Computed values

DFT-PBEsol run on monoclinic MnBGe (space group P21/m, No. 11) finished: unit cell volume = 63.06 Å³, number of formula units Z = 2
DFT-r2SCAN run on monoclinic InGaAlSb3 (space group Cm, No. 8) finished: unit-cell volume = 372.3 Å³, number of atoms in the cell = 12, volume per atom = 31.03 Å³
DFT-r2SCAN run on trigonal Ba2NiSn6 (space group P-3m1, No. 164) finished: unit cell volume = 263.2 Å³, number of formula units Z = 1, volume per atom = 29.25 Å³
DFT-PBEsol run on V3Nb3Pt2 (space group Pmm2) finished: cell volume V = 122.2 Å³, number of atoms in the cell = 8, volume per atom = 15.27 Å³
DFT-PBEsol run on monoclinic Hf3Ni4Zn2 (space group C2/m, No. 12) finished: volume of the unit cell (Z = 2) = 262.2 Å³, volume per atom = 14.56 Å³
DFT-r2SCAN run on orthorhombic TaCo5 (space group Cmmm, No. 65) finished: cell volume (Z = 2) = 139.8 Å³, volume per atom = 11.65 Å³
DFT-PBEsol run on rhombohedral sodium hexafluoroarsenate (space group R-3, No. 148) finished: unit cell volume (hexagonal axes, 24 atoms) = 341.9 Å³
DFT (LDA) run on rock-salt CaS (space group Fm-3m) finished: cell volume = 175.1 Å³, number of atoms in the cell = 8, volume per atom = 21.88 Å³
DFT-HSE06 run on rhombohedral Zr2RuCo (space group R-3m, No. 166) (remark: not the ground state) finished: cell volume V (hexagonal axes) = 205.5 Å³, number of formula units Z = 3, volume per atom = 17.13 Å³
PET-OMAD-S (machine-learned potential) run on monoclinic AuSb4 (space group C2/c, No. 15) finished: conventional cell volume = 527.6 Å³, number of atoms in the cell = 20, volume per atom = 26.38 Å³
DFT-PBE run on monoclinic GaIn2BP4 (space group Pm, No. 6) finished: unit cell volume (Z = 1) = 167.8 Å³
DFT-PBEsol run on cubic Al5AgSe8 (space group F-43m, No. 216) finished: unit-cell volume = 1209 Å³, number of formula units Z = 4
DFT-PBEsol run on hexagonal ordered Ti0.75Hf0.25 (space group P63/mmc, No. 194) finished: cell volume = 143.8 Å³, number of atoms in the cell = 8
non-SCC DFTB (tight binding) run on orthorhombic silicon dioxide (space group Pna21, No. 33) finished: cell volume (12 atoms) = 167.2 Å³
DFT-r2SCAN run on orthorhombic Ta2NbN3 (space group Cmcm, No. 63) finished: unit cell volume = 254.9 Å³, number of atoms in the cell = 24
DFT-HSE06 run on cubic PtCu (space group Pm-3m, No. 221) finished: cell volume (Z = 1) = 26.99 Å³